Computed values

Ti2Re in P-3m1 | DFT-r2SCAN | magnetic moment per formula unit 0.00 μB
Fe6CoPd5 in P4/mmm | DFT-PBE (remark: another spin order may be lower) | total spin moment 20.43 μB per formula unit